Crystal  Symmetry  Theory  Result
RuIr5Ga4  P4/mmm  r2SCAN  energy above the convex hull 88 meV atom⁻¹; E$_{coh}$ 5.62 eV/atom; N(E$_{F}$) 0.46 per eV per atom; Sommerfeld parameter γ from the bare DOS at E$_{F}$ 10.8 mJ/(mol K²); density 16 g/cm3; DFT+SOC formation energy -0.276 eV/atom
Ac$_{2}$Fe$_{2}$Ge$_{2}$N  #12  r2SCAN  energy above the convex hull 0.0 meV atom⁻¹; E$_{coh}$ 4.83 eV/atom; N(E$_{F}$) 0.24 per eV per atom; Sommerfeld parameter γ from the bare DOS at E$_{F}$ 3.92 mJ/(mol K²); density 8.31 g/cm3; DFT+SOC formation energy -0.694 eV/atom
Se$_{4}$Ta$_{3}$  #176  r2SCAN  energy above the convex hull 0.0 meV atom⁻¹; E$_{coh}$ 5.69 eV/atom; N(E$_{F}$) 0.42 per eV per atom; Sommerfeld parameter γ from the bare DOS at E$_{F}$ 6.93 mJ/(mol K²); density 9.38 g/cm3; DFT+SOC formation energy -0.833 eV/atom
InNiPd$_{6}$  #123  r2SCAN  energy above the convex hull 57 meV atom⁻¹; E$_{coh}$ 4.17 eV/atom; N(E$_{F}$) 1.00 per eV per atom; Sommerfeld parameter γ from the bare DOS at E$_{F}$ 18.80 mJ/(mol K²); density 11.21 g/cm3
PdPt$_{8}$W$_{2}$  #12  r2SCAN  energy above the convex hull 40 meV atom⁻¹; E$_{coh}$ 6.17 eV/atom; N(E$_{F}$) 0.80 per eV per atom; Sommerfeld parameter γ from the bare DOS at E$_{F}$ 20.9 mJ/(mol K²); density 20.12 g/cm3; DFT+SOC formation energy -0.198 eV/atom
Pt$_{2}$RhW  #119  r2SCAN  energy above the convex hull 27 meV atom⁻¹; E$_{coh}$ 6.47 eV/atom; N(E$_{F}$) 0.68 per eV per atom; Sommerfeld parameter γ from the bare DOS at E$_{F}$ 6.40 mJ/(mol K²); density 18.95 g/cm3; DFT+SOC formation energy -0.261 eV/atom
Ba$_{2}$BiSn$_{3}$Zn$_{4}$  #115  r2SCAN  energy above the convex hull 17 meV atom⁻¹; E$_{coh}$ 2.66 eV/atom; N(E$_{F}$) 0.20 per eV per atom; Sommerfeld parameter γ from the bare DOS at E$_{F}$ 4.7 mJ/(mol K²); density 6.93 g/cm3; DFT+SOC formation energy -0.457 eV/atom
BaZnSi  Pmmm  r2SCAN  energy above the convex hull 43 meV atom⁻¹; E$_{coh}$ 3.15 eV/atom; N(E$_{F}$) 0.37 per eV per atom; Sommerfeld parameter γ from the bare DOS at E$_{F}$ 2.58 mJ/(mol K²); density 4.77 g/cm3